Calculated properties

Q: What does GGA-PBEsol give for Zn2SnGeN4 [Pc]?
A: The volume is 12.3 Å3/atom.